Calculated properties

At the DFT-r2SCAN level, Ga<sub>3</sub>Rh<sub>2</sub>NiZr<sub>3</sub> in P-62m shows a ratio of absorption cross-section to particle volume for a small sphere suspended in water at wavelengths of 400 to 700 nm of 11 μm²/μm³ and a ratio of absorption cross-section to particle volume for a small sphere suspended in water at wavelengths of 700 to 1350 nm of 4.0 μm²/μm³.